formula & space group & theory & theoretical energy band gap [eV] \\
\hline
Li1 Lu1 O2 & R-3m & GW (G₀W₀@r²SCAN) & 6.80 \\
La1 N3 Nb2 & Immm & HSE06 & 0.00 \\